First-principles data

PET-OMAD-S (machine-learned potential) predicts that PbSnSSe (space group Pmm2) (remark: doubtful) has a volume of the unit cell (4 atoms) of 104.3 Å³ and a volume per atom of 26.08 Å³.
PET-OMAD-S (machine-learned potential) predicts that tetragonal MgNbPt2 (space group P4/mmm) has a volume of the unit cell of 62.60 Å³ and a number of atoms in the cell of 4.
SevenNet-0 (machine-learned potential) gives orthorhombic BeRuSi (space group Fmm2) a volume of the unit cell of 137.4 Å³ and a number of atoms in the cell of 12.
r2SCAN predicts that tetragonal Ta2Rh2Au (space group P4/mbm) has a volume of the unit cell of 164.5 Å³ and a number of formula units Z of 2.